{"compound": "KSmAg6Sc3NbO12", "space_group": "P312", "method": "r2SCAN", "unit-cell volume (24 atoms) [Å³]": 363.6}
{"compound": "Sc2AgTl", "space_group": "Fm-3m", "method": "r²SCAN+rVV10", "unit-cell volume (16 atoms) [Å³]": 338.2}
{"compound": "Zr2PtGe2", "space_group": "P4/mbm", "method": "PBEsol", "unit-cell volume [Å³]": 174.2, "number of atoms in the cell": 10, "volume per atom [Å³]": 17.42}
{"compound": "Mg2V2O7", "space_group": "C2/m", "method": "LDA", "unit-cell volume [Å³]": 259.6, "number of formula units Z": 2, "volume per atom [Å³]": 11.80}
{"compound": "SnGe10Si", "space_group": "Pm", "method": "GFN1-xTB (tight binding)", "unit-cell volume (12 atoms) [Å³]": 296.5}
{"compound": "KNO2", "space_group": "Imm2", "method": "vdW-DF3-opt2", "unit-cell volume (8 atoms) [Å³]": 143.7}
{"compound": "Cd3S2Se", "space_group": "Cmc21", "method": "PBEsol", "unit-cell volume [Å³]": 618.9, "number of atoms in the cell": 24, "volume per atom [Å³]": 25.79}
{"compound": "Mg2Ga2O3", "space_group": "P-3m1", "method": "r2SCAN", "unit-cell volume [Å³]": 894.0, "number of atoms in the cell": 77}
{"compound": "CoSn2", "space_group": "Fm-3m", "method": "LDA", "unit-cell volume (12 atoms) [Å³]": 221.4}
{"compound": "KBaSb", "space_group": "F-43m", "method": "r2SCAN", "unit-cell volume (Z = 4) [Å³]": 560.9, "volume per atom [Å³]": 46.74}
{"compound": "Gd3Se2F4", "space_group": "I4/mmm", "method": "PBEsol", "unit-cell volume [Å³]": 308.1, "number of formula units Z": 2, "volume per atom [Å³]": 17.12}
{"compound": "TaW2MoP4", "space_group": "P3m1", "method": "PBEsol", "unit-cell volume (8 atoms) [Å³]": 116.1, "volume per atom [Å³]": 14.51}
{"compound": "Sn3CSi6", "space_group": "Cm", "method": "HSE06", "unit-cell volume [Å³]": 432.0, "number of atoms in the cell": 20}
{"compound": "TmScPt", "space_group": "I4/mmm", "method": "r2SCAN", "unit-cell volume (12 atoms) [Å³]": 265.8}
{"compound": "Sc5InN6", "space_group": "Pmmm", "method": "PBEsol", "unit-cell volume [Å³]": 137.2, "number of atoms in the cell": 12}
{"compound": "InGa3As4", "space_group": "P-4m2", "method": "r2SCAN", "unit-cell volume [Å³]": 192.9, "number of atoms in the cell": 8}
{"compound": "Fe3Ag", "space_group": "Pm-3m", "method": "PBEsol", "unit-cell volume (4 atoms) [Å³]": 50.41}
{"compound": "BaZn(CO3)F2", "space_group": "P63/m", "method": "HSE06", "unit-cell volume [Å³]": 204.6, "number of formula units Z": 2, "volume per atom [Å³]": 12.79}
{"compound": "Zr3Cr8Al", "space_group": "P1", "method": "r2SCAN", "unit-cell volume [Å³]": 196.3, "number of formula units Z": 1, "volume per atom [Å³]": 16.36}
{"compound": "Sn4Se5S3", "space_group": "Cm", "method": "PBE+D3(BJ)", "unit-cell volume [Å³]": 587.3, "number of formula units Z": 2}
{"compound": "AlInGa2O6", "space_group": "P-3m1", "method": "MACE-MPA-0 (machine-learned potential)", "unit-cell volume [Å³]": 110.2, "number of formula units Z": 1}
{"compound": "V2Ru3Cu", "space_group": "P4/mmm", "method": "OFR2", "unit-cell volume [Å³]": 77.94, "number of atoms in the cell": 6}
{"compound": "CoCuAl", "space_group": "Imma", "method": "PBEsol", "unit-cell volume (12 atoms) [Å³]": 146.3}
{"compound": "CrNi3S4", "space_group": "P-43m", "method": "PET-OMat-S (machine-learned potential)", "unit-cell volume (8 atoms) [Å³]": 139.8}